With r2SCAN + SOC, we obtain for ZnSn2O5 (space group Cmcm) a ratio of electrical conductivity to relaxation time at 900 K without doping of 0.00050 ×10¹⁸ per Ω m s. Calculations on Cu2MgIn2S5 (space group Cm) with r2SCAN + SOC (remark: The undoped crystal's own electrons and holes change the coefficient by 10 μV/K or more up to 10¹⁹ per cm³ at 600 K and up to 10¹⁹ at 900 K, and the second set's often at heavier doping and lower temperature too. Those values, of which some even have their sign reversed, hang on the gap, and on giving electrons and holes the same relaxation time. r2SCAN usually makes a gap too narrow) yield a ratio of electrical conductivity to relaxation time at 300 K without doping of 0.00077 ×10¹⁸ per Ω m s, a ratio of electrical conductivity to relaxation time at 600 K without doping of 0.096 ×10¹⁸ per Ω m s and a ratio of electrical conductivity to relaxation time at 900 K without doping of 0.58 ×10¹⁸ per Ω m s. Calculations on Ag2InAlTe4 (space group I-4) with HSE06 + SOC yield a σaa/τ at zero doping and T = 900 K of 0.0011 ×10¹⁸ per Ω m s and an intrinsic c-axis conductivity normalised by the relaxation time τ at 900 K of 0.0010 ×10¹⁸ per Ω m s. With HSE06 + SOC, we obtain for SrZnBi2 (space group I4/mmm) a ratio of electrical conductivity to relaxation time at 300 K without doping of 56 ×10¹⁸ per Ω m s, a ratio of electrical conductivity to relaxation time at 600 K without doping of 89 ×10¹⁸ per Ω m s and a ratio of electrical conductivity to relaxation time at 900 K without doping of 120 ×10¹⁸ per Ω m s. With r2SCAN + SOC, we obtain for AgMg2InTe4 (space group I-42m) a ratio of electrical conductivity to relaxation time at 900 K without doping of 0.00058 ×10¹⁸ per Ω m s. Calculations on Mg6Ge2Si (space group Immm) with HSE06 + SOC yield a σaa/τ at zero doping and T = 300 K of 0.00028 ×10¹⁸ per Ω m s, a σaa/τ at zero doping and T = 600 K of 0.086 ×10¹⁸ per Ω m s, a σaa/τ at zero doping and T = 900 K of 0.77 ×10¹⁸ per Ω m s, a b-axis electrical conductivity per relaxation time σ/τ of the undoped material at 300 K of 0.00029 ×10¹⁸ per Ω m s, a b-axis electrical conductivity per relaxation time σ/τ of the undoped material at 600 K of 0.089 ×10¹⁸ per Ω m s and a b-axis electrical conductivity per relaxation time σ/τ of the undoped material at 900 K of 0.79 ×10¹⁸ per Ω m s. With r2SCAN + SOC, we obtain for Ag2CdSiTe4 (space group I-42m) (remark: The undoped crystal's own electrons and holes change the coefficient by 10 μV/K or more up to 10¹⁸ per cm³ at 600 K and up to 10¹⁹ at 900 K, and the second set's often at heavier doping and lower temperature too. Those values, of which some even have their sign reversed, hang on the gap, and on giving electrons and holes the same relaxation time. r2SCAN usually makes a gap too narrow. HSE06 gives these bands a gap of 0.90 eV) a ratio of electrical conductivity to relaxation time at 300 K without doping of 4.6e-05 ×10¹⁸ per Ω m s, a ratio of electrical conductivity to relaxation time at 600 K without doping of 0.018 ×10¹⁸ per Ω m s and a ratio of electrical conductivity to relaxation time at 900 K without doping of 0.18 ×10¹⁸ per Ω m s. Calculations on PrPt3B (space group P4mm) with r2SCAN + SOC (remark: The undoped crystal's own electrons and holes change the coefficient by 10 μV/K or more up to 10²¹ per cm³ at 300 K, up to 10²¹ at 600 K and up to 10²¹ at 900 K, and the second set's often at heavier doping and lower temperature too. Those values, of which some even have their sign reversed, hang on the overlap, and on giving electrons and holes the same relaxation time. r2SCAN can close a real gap. In the DFT code and without spin-orbit coupling, HSE06 gives these bands no gap) yield a ratio of electrical conductivity to relaxation time at 300 K without doping of 280 ×10¹⁸ per Ω m s, a ratio of electrical conductivity to relaxation time at 600 K without doping of 280 ×10¹⁸ per Ω m s and a ratio of electrical conductivity to relaxation time at 900 K without doping of 280 ×10¹⁸ per Ω m s.